{"formula": "chalcopyrite cadmium silicon phosphide", "case": "Ti incorporated on the Cd sublattice (Ti_Cd), 1 in 10", "xc": "HSE06", "length of lattice vector a [Å]": 5.692, "cell parameter along the c axis [Å]": 10.46, "mean distance between the dopant and its 4 nearest neighbours [Å]": 2.515, "lattice volume change on a per-atom basis [%]": -0.254}
{"formula": "Ca5MnO6", "sg": "C2/m", "xc": "r²SCAN+U and HSE06", "ε_s": 17.4}